DFT results

crystal; symmetry; method; total spin moment [μB/formula unit]
LiAl5; #63; optB86b-vdW; 0.00
Rb4Sn2Te7; #15; r2SCAN+rVV10; 0.00